{"formula": "Ca2MgPt4Zn3", "sg": "P-4m2", "xc": "r²SCAN", "absorption cross section per unit volume of a small sphere in water from 400 to 700 nm [μm²/μm³]": 22, "absorption cross section per unit volume of a small sphere in water from 700 to 1350 nm [μm²/μm³]": 4.5}
{"formula": "ordered Rb0.5K0.5HgAs", "sg": "#164", "xc": "r²SCAN+rVV10", "absorption cross section per unit volume of a small sphere in water from 400 to 700 nm [μm²/μm³]": 7.9, "absorption cross section per unit volume of a small sphere in water from 700 to 1350 nm [μm²/μm³]": 3.8}
{"formula": "Sc6PTe3S2", "sg": "#12", "xc": "r²SCAN", "absorption cross section per unit volume of a small sphere in water from 400 to 700 nm [μm²/μm³]": 18, "absorption cross section per unit volume of a small sphere in water from 700 to 1350 nm [μm²/μm³]": 11}
{"formula": "LiY4Ru3", "sg": "#123", "xc": "r²SCAN", "absorption cross section per unit volume of a small sphere in water from 400 to 700 nm [μm²/μm³]": 19, "absorption cross section per unit volume of a small sphere in water from 700 to 1350 nm [μm²/μm³]": 6.5}
{"formula": "CaAu4Ga2Al", "sg": "R-3m", "xc": "r²SCAN", "absorption cross section per unit volume of a small sphere in water from 400 to 700 nm [μm²/μm³]": 14, "absorption cross section per unit volume of a small sphere in water from 700 to 1350 nm [μm²/μm³]": 2.9}
{"formula": "MgCoSi2", "sg": "#63", "xc": "r²SCAN", "absorption cross section per unit volume of a small sphere in water from 400 to 700 nm [μm²/μm³]": 9.9, "absorption cross section per unit volume of a small sphere in water from 700 to 1350 nm [μm²/μm³]": 6.1}
{"formula": "Ti4Ru7Ge6", "sg": "#229", "xc": "r²SCAN", "absorption cross section per unit volume of a small sphere in water from 400 to 700 nm [μm²/μm³]": 9.7, "absorption cross section per unit volume of a small sphere in water from 700 to 1350 nm [μm²/μm³]": 2.4}
{"formula": "Nb2CoAl3", "sg": "#194", "xc": "r²SCAN", "absorption cross section per unit volume of a small sphere in water from 400 to 700 nm [μm²/μm³]": 12, "absorption cross section per unit volume of a small sphere in water from 700 to 1350 nm [μm²/μm³]": 4.8}
{"formula": "BaCuIn2Ge", "sg": "#107", "xc": "r²SCAN", "absorption cross section per unit volume of a small sphere in water from 400 to 700 nm [μm²/μm³]": 12, "absorption cross section per unit volume of a small sphere in water from 700 to 1350 nm [μm²/μm³]": 5.7}
{"formula": "HfNiZn2", "sg": "#63", "xc": "r²SCAN", "absorption cross section per unit volume of a small sphere in water from 400 to 700 nm [μm²/μm³]": 18, "absorption cross section per unit volume of a small sphere in water from 700 to 1350 nm [μm²/μm³]": 5.0}
{"formula": "K3AgSe4", "sg": "#71", "xc": "r²SCAN+rVV10", "absorption cross section per unit volume of a small sphere in water from 400 to 700 nm [μm²/μm³]": 4.4, "absorption cross section per unit volume of a small sphere in water from 700 to 1350 nm [μm²/μm³]": 10}
{"formula": "IrAu4Zn5", "sg": "#123", "xc": "r²SCAN", "absorption cross section per unit volume of a small sphere in water from 400 to 700 nm [μm²/μm³]": 20, "absorption cross section per unit volume of a small sphere in water from 700 to 1350 nm [μm²/μm³]": 2.4}